Computed values

AlSe3Y in Pm was studied in r²SCAN+rVV10 shifted to the HSE06 gap, where its static index of refraction (electronic only) equals 2.42, its ε∞ equals 5.84, its refractive index at 589 nm equals 2.61, its Δn(λ → ∞) equals 0.113, its double refraction for 589 nm light equals 0.207 and its direct absorption onset at α = 1 μm⁻¹ equals 2.46 eV.

Within DFT (r2SCAN), B5Ba3Be2HO13 in Cm is found to have an energy above the hull (EAH) of 36 meV/atom, an atomization energy per atom of 6.30 eV atom⁻¹ and a crystal density of 3.92 g/cc.

Interstitial O in Hf3ZrO8 in P-1 (in the growth that favours it most) was studied in r²SCAN with HSE06 band edges, where its defect formation energy E^f for a mid-gap Fermi level equals 1.93 eV.

Within DFT (r2SCAN), YPt3Zn2 in P6/mmm is found to have an average QTAIM charge of Y of 1.89 e, an average QTAIM charge of Pt of -0.90 e and an average QTAIM charge of Zn of 0.40 e.

CaHfSb in P4/nmm was studied in r²SCAN+rVV10, where its calcium 3d density of states at the Fermi energy per eV per calcium atom equals 0.10, its hafnium 5d density of states at the Fermi energy per eV per hafnium atom equals 0.64, its antimony 5s density of states at the Fermi energy per eV per antimony atom equals 0.004 and its antimony 5p density of states at the Fermi energy per eV per antimony atom equals 0.041.

At4HgIn in I-4 was studied in DFT (r2SCAN), where its atomic volume equals 48 Å^3/atom.

Within r²SCAN+rVV10, RbNaPb2I6 in R3 is found to have a zz component of the Rb electric-field-gradient tensor in its principal axis system of 1.88 ×10²¹ V/m², an EFG asymmetry parameter η at the Rb site of 0.00, a size of the Rb NMR quadrupolar coupling CQ of 6.08 MHz, a highest NQR transition frequency for Rb of 3.04 MHz, a zz component of the Na electric-field-gradient tensor in its principal axis system of 0.079 ×10²¹ V/m² and an EFG asymmetry parameter η at the Na site of 0.00.

Within r²SCAN on a learned potential's paths, O migration by the vacancy mechanism in anatase TiO2 in I41/amd (charge: -2, path: the easiest that leads in all three directions) is found to have an energy barrier for 3D migration of 1.35 eV.

Br2NiS2Se4 in P-1 was studied in r²SCAN+rVV10, where its minimum selenium–sulfur bond distance d_min equals 2.19 Å, its minimum nickel–selenium bond distance d_min equals 2.29 Å and its minimum nickel–bromine bond distance d_min equals 2.31 Å.

Within PET-OMAD-S (machine-learned potential), PdSiY2 in Amm2 is found to have a lowest ω_opt(Γ) (< 0 if imaginary) of 118.8 cm^-1.

Holes in Sn2O(CN2) in Pccn was studied in r²SCAN + SOC, where its maximum S²σ/τ at 300 K equals 3.4 ×10¹⁰ W/(m K² s), its maximum S²σ/τ at 600 K equals 9.2 ×10¹⁰ W/(m K² s) and its maximum S²σ/τ at 900 K equals 16 ×10¹⁰ W/(m K² s).

Within DFT (r2SCAN), Ba3In in P63/mmc is found to have an atomic volume of 45 Å^3/atom.